{"compound": "monoclinic HfZrBr4Cl2", "space_group": "C2/m", "method": "r²SCAN+rVV10", "cell volume V [Å³]": 463.5, "number of formula units Z": 2}
{"compound": "Na3LaBr6", "space_group": "P21/c", "method": "r²SCAN+rVV10", "cell volume V [Å³]": 1139, "number of atoms in the cell": 40, "volume per atom [Å³]": 28.48}
{"compound": "rhombohedral Al2Cu3 intermetallic", "space_group": "R-3m", "method": "SevenNet-l3i5 (machine-learned potential)", "cell volume V (hexagonal axes, 15 atoms) [Å³]": 200.7}
{"compound": "orthorhombic barium strontium aluminum fluoride BaSrAl2F10", "space_group": "Imm2", "method": "PET-MAD-S 1.6+D3(BJ) (machine-learned potential)", "cell volume V [Å³]": 412.6, "number of atoms in the cell": 28}
{"compound": "CdBe4Te5", "space_group": "I-4", "method": "HSE06+D3", "cell volume V [Å³]": 465.2, "number of formula units Z": 2}
{"compound": "zinc-blende InSb", "space_group": "F-43m", "method": "DFT-PBE", "cell volume V [Å³]": 292.5, "number of formula units Z": 4, "volume per atom [Å³]": 36.56}
{"compound": "orthorhombic SnSeTe", "space_group": "I212121", "method": "optB88-vdW", "remark": "doubtful: it relaxed to a cell whose proportions differ from the given one's by over 8%", "cell volume V (Z = 4) [Å³]": 417.6}
{"compound": "hexagonal sodium rhenium nitride NaReN2", "space_group": "P63/mmc", "method": "DFT-r2SCAN", "cell volume V [Å³]": 83.36, "number of formula units Z": 2}
{"compound": "monoclinic Al3SiCP2N", "space_group": "Cm", "method": "DFT-HSE06", "cell volume V (32 atoms) [Å³]": 468.8}
{"compound": "orthorhombic SnSi2CGe2", "space_group": "Imm2", "method": "DFT-PBEsol", "cell volume V [Å³]": 228.2, "number of atoms in the cell": 12}
{"compound": "CsGaAsH", "space_group": "P3m1", "method": "DFT (LDA)", "cell volume V (Z = 1) [Å³]": 92.53, "volume per atom [Å³]": 23.13}
{"compound": "trigonal Mg3SeS2", "space_group": "P-3m1", "method": "PBE0", "cell volume V (Z = 1) [Å³]": 110.8, "volume per atom [Å³]": 18.47}
{"compound": "FrZnAs", "space_group": "P-6m2", "method": "PET-MAD-S 1.6 (machine-learned potential)", "cell volume V (Z = 1) [Å³]": 96.52}
{"compound": "TiTcCoSn", "space_group": "F-43m", "method": "DFT-r2SCAN", "cell volume V (16 atoms) [Å³]": 235.5, "volume per atom [Å³]": 14.72}
{"compound": "monoclinic GeSiO4", "space_group": "C2", "method": "MACE-MPA-0 (machine-learned potential)", "cell volume V [Å³]": 394.8, "number of atoms in the cell": 24}
{"compound": "Ti3AlC2 MAX phase", "method": "r²SCANh", "cell volume V [Å³]": 150.7, "number of formula units Z": 2}
{"compound": "α-PbBiVO5", "method": "DFT-r2SCAN", "cell volume V (Z = 2) [Å³]": 258.6}
{"compound": "orthorhombic MoNi3 intermetallic", "space_group": "Pmmm", "method": "DFT-r2SCAN", "cell volume V (4 atoms) [Å³]": 46.65}
{"compound": "Sc2Pt10SiGe", "space_group": "I4/mmm", "method": "DFT-r2SCAN", "cell volume V [Å³]": 444.5, "number of formula units Z": 2}
{"compound": "Ti4VSn2Si", "space_group": "I4/mcm", "method": "r²SCAN+rVV10", "cell volume V [Å³]": 541.8, "number of formula units Z": 4}
{"compound": "SiSe2", "space_group": "Cmc21", "method": "r²SCAN+rVV10", "cell volume V (12 atoms) [Å³]": 305.9}
{"compound": "monoclinic Cu2ZnSiSSe3", "space_group": "Cm", "method": "PBEsol+U", "cell volume V (Z = 2) [Å³]": 316.1}
{"compound": "HfTi2N3", "space_group": "I4/mmm", "method": "LAK", "cell volume V [Å³]": 126.8, "number of formula units Z": 2}
{"compound": "rhombohedral Ga8NAs4Sb3", "space_group": "R3m", "method": "DFT-PBEsol", "cell volume V (hexagonal axes, Z = 3) [Å³]": 1125, "volume per atom [Å³]": 23.43}